Computed values

| Crystal | Space group | Functional | Result |
|---|---|---|---|
| ordered Ga₁.₂₅Al₀.₇₅Se₃ | R3m, no. 160 | at 0 K, r2SCAN+rVV10 | maximum clamped Pockels coefficient r^S 9.58 pm/V; largest product of refractive index cubed and clamped Pockels coefficient 166.8 pm/V; best-direction ratio of clamped n³r to the dielectric constant along the field 20.50 pm/V |
| Na₂AlTaO₅ | Cc, no. 9 | at 0 K, r2SCAN | maximum clamped Pockels coefficient r^S 32.11 pm/V; maximum clamped electro-optic figure of merit n³r 217.2 pm/V; max. n³r^S/ε (ε parallel to the field) 6.47 pm/V |